With r²SCAN, we obtain for rubidium silver europium fluoride (Rb2AgEuF6) in P-1, #2 an electron effective mass me* at 11° to [101] of 8.0 m₀, an electron effective mass me* at 22° to [11−1] of 10 m₀ and an electron effective mass me* at 13° to [1−1−1] of 12 m₀.

Calculations on LiCuInF6 in P42nm with r²SCAN yield an electron effective mass in the ab plane of 35 m₀.

Calculations on calcium tin telluride (CaSn2Te3) in Immm, #71 with r2SCAN+rVV10 yield an electron m* (∥ b) of 0.050 m₀, an electron effective mass along [100] of 0.81 m₀ and an electron effective mass along the c axis of 2.3 m₀.

With r2SCAN+U, we obtain for barium zinc manganese fluoride (BaZnMnF6) in P312, #149 an electron effective mass in the ab plane of 0.53 m₀ and an electron effective mass along the c axis of 0.57 m₀.

Calculations on RbPd(SO4)2 in P-1, #2 with r²SCAN yield an electron effective mass at 6° from the a axis of 1.8 m₀, an electron effective mass me* at 28° to [1−1−1] of 14 m₀ and an electron effective mass me* at 11° to [01−1] of 27 m₀.

With r²SCAN, we obtain for AgGaSeS in Cc, #9 an effective electron mass at 22° to the ab-plane normal of 0.14 m₀, an electron effective mass at 22° from the a axis of 0.16 m₀ and an electron m* (∥ b) of 0.16 m₀.

With r2SCAN+rVV10, we obtain for ScPuBr4 in P-1 an electron effective mass at 9° from the c axis of 0.69 m₀, an electron effective mass at 11° from the a axis of 1.8 m₀ and an electron effective mass at 4° from the normal to the ac plane of 13 m₀.

Calculations on TlBa2ReO6 in R-3 with r²SCAN yield an electron effective mass in the ab plane of 1.2 m₀ and an electron effective mass along the c axis of 0.98 m₀.

Calculations on CuMg9O10 in C2/m with r²SCAN yield an electron m* (∥ b) of 8.8 m₀.

Calculations on thallium manganese iron chloride (TlMnFe2Cl8) in P1, #1 with r2SCAN+U+rVV10 yield an electron effective mass at 18° from the normal to the ac plane of 5.9 m₀ and an electron effective mass at 18° from the a axis of 12 m₀.

Calculations on Na2UZrN4 in P2/m with r²SCAN yield an electron m* (∥ b) of 1.3 m₀, an electron effective mass at 9° from the a axis of 2.4 m₀ and an effective electron mass at 9° to the ab-plane normal of 9.3 m₀.

With r2SCAN+rVV10, we obtain for In2SiSe3 in P-1 an electron effective mass me* at 10° to [111] of 0.33 m₀, a me* at 25° from b of 0.64 m₀ and an electron effective mass me* at 20° to [1−1−1] of 1.4 m₀.

With r2SCAN+rVV10, we obtain for sodium hexachlorohafnate in R-3, #148 an electron effective mass in the ab plane of 3.7 m₀ and an electron effective mass along the c axis of 38 m₀.

Calculations on Ti2ON2 in P1, #1 with r²SCAN yield an electron effective mass me* at 17° to [1−1−1] of 0.93 m₀, an electron effective mass me* at 18° to [111] of 1.1 m₀ and an electron effective mass me* at 15° to [11−1] of 1.1 m₀.

With r2SCAN+rVV10, we obtain for AgCd2InSe4 in I-42m an electron effective mass in the ab plane of 0.092 m₀ and an electron effective mass along the c axis of 0.085 m₀.

Calculations on lithium mercury indium fluoride (LiHgInF6) in P42nm, #102 with r²SCAN yield an electron effective mass in the ab plane of 0.56 m₀ and an electron effective mass along the c axis of 0.54 m₀.

With r2SCAN+rVV10, we obtain for Cs3TmY2S6 in C2/m an electron effective mass along [100] of 0.44 m₀, an electron m* (∥ b) of 0.45 m₀ and an out-of-plane (⊥ ab) electron effective mass m* of 0.56 m₀.

Calculations on Mg3IO6 in R-3, #148 with r²SCAN yield an electron effective mass in the ab plane of 1.7 m₀ and an electron effective mass along the c axis of 1.3 m₀.

With r2SCAN+U, we obtain for manganese chromium oxide (MnCr3O8) in Cmc21, #36 an electron m* (∥ b) of 6.0 m₀, an electron effective mass along [100] of 6.7 m₀ and an electron effective mass along the c axis of 8.6 m₀.

With r²SCAN, we obtain for sodium silver beryllium chloride (NaAgBe2Cl6) in C2/c, #15 an electron mass in a direction 13° away from the perpendicular to the b–c plane of 0.46 m₀, an electron m* (∥ b) of 0.52 m₀ and an electron effective mass at 13° from the c axis of 0.82 m₀.

With r2SCAN+rVV10, we obtain for C6H4F2 in P21/c an electron m* (∥ b) of 3.1 m₀, an electron effective mass me* at 3° to [10−1] of 8.7 m₀ and an electron mass in a direction 21° away from the perpendicular to the b–c plane of 13 m₀.

With r2SCAN+rVV10, we obtain for Ag2CuCl2F in Cmc21 an electron m* (∥ b) of 0.77 m₀, an electron effective mass along [100] of 0.85 m₀ and an electron effective mass along the c axis of 0.95 m₀.

Calculations on C12H10O4S2 in P-1, #2 with r2SCAN+rVV10 yield a me* at 8° from b of 1.8 m₀, an electron effective mass at 6° from the c axis of 6.2 m₀ and an electron mass in a direction 6° away from the perpendicular to the b–c plane of 9.4 m₀.

Calculations on calcium aluminum antimonide (Ca3AlSb3) in Pnma, #62 with r2SCAN+rVV10 yield an electron m* (∥ b) of 0.14 m₀, an electron effective mass along [100] of 0.69 m₀ and an electron effective mass along the c axis of 1.5 m₀.